Bi2MgSnO6 (bismuth magnesium tin oxide) (space group No. 146); r²SCAN; phonon free energy at 50 K: 57 meV atom⁻¹; phonon free energy at 100 K: 55 meV atom⁻¹; phonon free energy at 200 K: 43 meV atom⁻¹; phonon free energy at 298 K: 23 meV atom⁻¹; phonon free energy at 600 K: -75 meV atom⁻¹; phonon free energy at 1000 K: -263 meV atom⁻¹
Tl2HgVCl6 (space group I4/m); r²SCAN+U+rVV10 shifted to the HSE06 gap; calculated onset energy in excess of the band gap E_g: 0.27 eV; direct absorption edge (α = 10 μm⁻¹): 2.41 eV; absorption coefficient at 589 nm from direct transitions: 1.3 per μm; ideal PCE at 0.5 μm absorber thickness (direct transitions only): 13.4 %
intermetallic Y3Co3In (space group No. 63); r²SCAN; d_NN(Co–Co): 2.23 Å; minimum Co–In interatomic distance: 2.73 Å; minimum Y–Co interatomic distance: 2.93 Å
BaPd(PO4)2 (space group No. 148); r²SCAN; minimum P–O interatomic distance: 1.52 Å; minimum Pd–O interatomic distance: 1.99 Å; minimum Ba–O interatomic distance: 2.84 Å
AgIrF6 (silver iridium fluoride) (space group No. 119); r²SCAN; Ir-site μ_spin magnitude (incl. SOC): 0.81 Bohr magnetons
rhombohedral barium titanate (space group No. 160), La-on-Ti substitution; r²SCAN with HSE06 band edges (remark: further charges may be stable); emission linewidth at 300 K for electron capture by the 0 charge state: 0.67 eV
zinc-blende AlSb(110)/cubic ScNiBi(110); r²SCAN+rVV10; separation work: 1.89 J/m2; smallest cross-interface atomic separation: 2.57 Å; interface dipole (ID): 0.107 eV
intermetallic Ti2NbZn3 (space group No. 123); GGA-PBEsol; minimum optical phonon frequency ω_min at the Γ point (imaginary modes negative): 104.1 1/cm; ab-plane electron-phonon resistivity at 300 K: 18.24 uOhm cm; phonon-limited resistivity along the c axis at 300 K: 44.08 uOhm cm; electron-phonon interaction constant lambda: 0.429; electron mean free path λ (300 K): 5.142 nm
CaThSi2O7 (space group No. 5); r²SCAN + SOC; spin-splitting energy ΔE (VB): 100 meV; spin splitting Δ_CB: 5 meV; conduction-band spin-splitting coefficient α: 0.18 eV Å
intermetallic NaZn5 (space group No. 191); r²SCAN; bare Drude plasma energy: 6.42 eV; smallest principal Drude plasma energy ħω_p: 6.00 eV; ħω of the lowest plasmon: 11.36 eV; −ε_1/ε_2 at 633 nm: 1.4; solar absorptance of an opaque sample: 25 %; T_vis of a 10 nm film: 25 %
(H3O)Al(H5O2)F5·2H2O (space group No. 7); r²SCAN (remark: signs depend on the cell's orientation); second-order NLO tensor element d33: -0.14 pm/V; second-order NLO tensor element d11: -0.02 pm/V; second-order NLO tensor element d32: -0.02 pm/V; second-order NLO tensor element d12: -0.01 pm/V; second-order NLO tensor element d13: 0.00 pm/V; second-order NLO tensor element d31: 0.00 pm/V
Ag2MgGeO4 (space group No. 82); r²SCAN; highest polar LO phonon frequency: 786 1/cm
orthorhombic PbZrO3(100)/cubic BeS(110) heterojunction; r²SCAN+rVV10 with HSE06 band edges; ΔE_v (PbZrO3 relative to BeS): 0.441 eV; ΔE_c (PbZrO3 relative to BeS): -0.104 eV
Ta4CrFe3 (space group P4/mmm); r²SCAN; magnetic polarization J: 0.22 T; spin polarization at E_F: 63 %
NaPtPS4 (space group I4/mcm); r²SCAN; E_coh (SOC): 3.70 eV atom⁻¹
W2Si (tungsten silicide) (space group No. 140); r²SCAN; elastic constant C11: 484 GPa; elastic constant C12: 234 GPa; elastic constant C13: 199 GPa; elastic constant C33: 460 GPa; elastic constant C44: 158 GPa; elastic constant C66: 156 GPa